Calculated properties

According to r²SCAN, AgOY (#64) has a field gradient Vzz (Ag) of 14.4 ×10²¹ V/m², a field gradient's asymmetry (Ag) of 0.17, a field gradient Vzz (Y) of 1.39 ×10²¹ V/m², a field gradient's asymmetry (Y) of 0.23, a field gradient Vzz (O) of 1.02 ×10²¹ V/m² and a field gradient's asymmetry (O) of 0.04.
At the HSE level, SrTe2 (#140) shows a calculated least direct gap of 2.07 eV, a calculated band gap with spin-orbit coupling of 0.83 eV and a calculated least direct gap with spin-orbit coupling of 1.94 eV.
According to r²SCAN, BiIn2Sn4 (#65) has a mean Bader charge (In) of 0.09 e, a mean Bader charge (Sn) of -0.03 e and a mean Bader charge (Bi) of -0.07 e.
According to r²SCAN+rVV10, C15H13FO3S (#2) has a formation energy of -0.2 eV per atom.
At the r²SCAN level, the Sn 3d core level of Sn7GeO16 (Immm) (reference: white tin, in space group 141) shows a binding energy from the valence band top of 484.72 eV, a binding energy shift of -0.18 eV, an initial state part of the shift of -2.02 eV and a screening part of the shift of 1.84 eV.
At the r²SCAN with HSE06 band edges level, the V_Br defect in BBa2BrO3 (#164) shows a zero phonon line (hole capture at charge 0) of 3.13 eV, a relaxation energy (hole capture at charge 0) of 0.71 eV, a mean phonon energy (hole capture at charge 0) of 35 meV, a lower bound on the Huang Rhys factor (hole capture at charge 0) of 20.0, a classical barrier to nonradiative capture (hole capture at charge 0) of 2.08 eV and an emission peak if radiative (hole capture at charge 0) of 2.42 eV.
According to r²SCAN, the (10-10) facet of Cr6MgP4 (#187) (half a layer of Mg termination above Cr and, on the other side, half a layer of Mg termination above 2 Cr) has a mean surface energy of 1.44 J/m² and a mean tensile surface stress averaged over directions of -0.5 N/m.
At the r²SCAN level, Ba2In2NSr2 (#141) shows a field gradient Vzz (N) of -1.66 ×10²¹ V/m², a field gradient's asymmetry (N) of 0.00, a quadrupole coupling size (N) of 0.822 MHz and a highest NQR line (N) of 0.617 MHz.
According to r²SCAN+rVV10 shifted to the HSE06 gap, Rb2CeAcSe4 (P2/m) has an onset of direct absorption at 1 per μm of 4.76 eV, a calculated onset above band gap of 1.64 eV, an onset of direct absorption at 10 per μm of 4.95 eV, a direct absorption at 589 nm of 0.00 per μm and an efficiency of an ideal solar cell 0.5 μm thick by direct absorption of 0.9 %.
According to r²SCAN+rVV10, C20H16Br2CuN8O8 (#2) has an other spins edge below the valence band top of 0.03 eV and an other spins edge above the conduction band bottom of 0.59 eV.
According to r²SCAN, β-silver metavanadate (#8) (at 300 kelvin) has a lattice thermal conductivity within one 100 nm grain (a) of 0.88 W/(m K), a lattice thermal conductivity within one 100 nm grain (b) of 2.3 W/(m K) and a lattice thermal conductivity within one 100 nm grain (c) of 0.77 W/(m K).
According to r²SCAN+rVV10, Imm2 Cu2SnTe3(010) on I-42m Cu2CdGeTe4(110) (remark: this method failed a lab check: work of separation) has a work of separation of 0.597 J/m².
At the HSE level, MgMoN2 (#194) (-0.5% uniaxial strain parallel to [11-20]) shows a mean electron effective mass of 0.51 electron masses.
According to r²SCAN+rVV10 with HSE06 band edges, P63/mmc MnSb(10-10) on I4/m Ba2CaWO6(112) (remark: this method failed a lab check: a barrier's change between two metals on one substrate) has an electron barrier of 0.329 eV and a hole barrier of 3.92 eV.
At the r²SCAN level, LiMgPdSn-type AlCoFeTi shows a highest polar longitudinal frequency of 388 cm-1.
At the r²SCAN+rVV10 level, CsCuPaSe3 (#63) shows a field gradient Vzz (Cs) of 5.58 ×10²¹ V/m², a field gradient's asymmetry (Cs) of 0.80, a quadrupole coupling size (Cs) of 0.463 MHz, a highest NQR line (Cs) of 0.092 MHz, a field gradient Vzz (Cu) of 0.33 ×10²¹ V/m² and a field gradient's asymmetry (Cu) of 0.57.